crystal	space group	functional	result
Cd₃Sb₂	Pn3̄m, No. 224	PBEsol	volume of the unit cell 301.4 Å³; number of atoms in the cell 10; volume per atom 30.14 Å³
YGa₃	Pm3̄m, No. 221	PBEsol	volume of the unit cell 74.38 Å³; number of formula units Z 1
Ag₃Au₃O₄	R3̄m, No. 166	AM05	volume of the unit cell (hexagonal axes, 30 atoms) 473.9 Å³
HfSc3Ta4Ga4	I4mm	r²SCAN+D3(BJ)-ATM	volume of the unit cell 455.4 Å³; number of atoms in the cell 24
Ti₄Pt₄SnPb₃	P4̄3m, No. 215	PBEsol	volume of the unit cell 242.0 Å³; number of atoms in the cell 12
LaAgO₂	R3̄m, No. 166	r2SCAN	volume of the unit cell (hexagonal axes, Z = 3) 233.3 Å³
delta-WN	-	CHGNet 0.3.0 (machine-learned potential)	volume of the unit cell (Z = 1) 20.80 Å³; volume per atom 10.40 Å³
Pb₃Sn₂HgTe₆	C2/m, No. 12	HSE12	volume of the unit cell 781.0 Å³; number of atoms in the cell 24; volume per atom 32.54 Å³
Na₂InGaTe₄	I4̄2m, No. 121	r2SCAN	volume of the unit cell (16 atoms) 579.1 Å³
Mg₁₂Se₂S₂₁	P3, No. 143	PBEsol	volume of the unit cell 666.1 Å³; number of atoms in the cell 35
C₃H₆Te	P2₁/c, No. 14	rVV10	volume of the unit cell 438.4 Å³; number of formula units Z 4
spinel CdAl₂O₄	Fd3̄m, No. 227	r2SCAN	volume of the unit cell (56 atoms) 586.3 Å³
ZrTi₂VSi₄	Pmmm, No. 47	PBEsol	volume of the unit cell (Z = 1) 116.6 Å³; volume per atom 14.58 Å³
TeTiO₄	Cmmm, No. 65	PET-MAD-S 1.6 (machine-learned potential)	volume of the unit cell (Z = 2) 145.9 Å³
HfAlN	P4/nmm, No. 129	r²SCAN+rVV10	volume of the unit cell 79.02 Å³; number of atoms in the cell 6; volume per atom 13.17 Å³
ZrIr₂Au	P4/mmm, No. 123	r2SCAN	volume of the unit cell 64.85 Å³; number of atoms in the cell 4